Simulation summary

Compound; Space group; Theory; Result
Cs3Nd2DyO6; C2/m; DFT (r2SCAN); "volume of the unit cell 472.1 Å³; number of formula units Z 2; volume per atom 19.67 Å³"
MgLuNi2P2; P-3m1; hybrid DFT (HSE06); "volume of the conventional unit cell (6 atoms) 90.84 Å³; volume per atom 15.14 Å³"